We ran r2SCAN+rVV10 on NbS$_3$V (space group #150) and found that its conventional cell volume (20 atoms) is 342.8 Å³.
We ran PBEsol on CN$_2$Nb$_3$Ti (space group #44) and found that its volume of the unit cell is 163.5 Å³, its number of formula units Z is 2 and its volume per atom is 11.68 Å³.
When PtSSe (space group #156) is calculated with HSE06+D3(BJ) (remark: doubtful: it relaxed to a cell whose proportions differ from the given one's by over 8%), the cell volume (Z = 4) is 214.8 Å³.
When Ca$_3$P$_4$Zn$_2$ (space group #12) is calculated with SevenNet-0 (machine-learned potential), the volume of the conventional unit cell (Z = 2) is 372.4 Å³ and the volume per atom is 20.69 Å³.
When Cu$_3$NiS$_4$ (space group #121) is calculated with PBEsol, the conventional cell volume (Z = 2) is 263.5 Å³ and the volume per atom is 16.47 Å³.
We ran r2SCAN on NaHCl2 (space group Pnnm) and found that its volume of the conventional unit cell (Z = 2) is 165.7 Å³.
We ran MACE-MPA-0 (machine-learned potential) on Al$_2$GeO$_5$ (space group #63) and found that its volume of the unit cell (Z = 4) is 325.6 Å³.
When Zr4STe7 (space group P3m1) is calculated with BEEF-vdW, the unit cell volume (12 atoms) is 382.7 Å³.